Simulation summary

crystal  space group  functional  volume of the conventional unit cell [Å³]  number of formula units Z
Hg2GaTe3Br  P21  r²SCAN+rVV10  464.2  2